{"compound": "layered LiRhO2", "method": "AFQMC on cohesion (with the RPA's size correction)", "cohesive energy from auxiliary-field quantum Monte Carlo [eV per atom]": 4.67, "relative correlation contribution to the cohesive energy [%]": 53}
{"compound": "Rb2SiCl6", "space_group": "Fm-3m", "method": "AFQMC on cohesion (with the RPA's size correction)", "cohesive energy from auxiliary-field quantum Monte Carlo [eV per atom]": 3.448, "relative correlation contribution to the cohesive energy [%]": 34}
{"compound": "PIO4", "space_group": "I-4", "method": "AFQMC on cohesion (with the RPA's size correction)", "cohesive energy from auxiliary-field quantum Monte Carlo [eV per atom]": 3.99, "relative correlation contribution to the cohesive energy [%]": 58}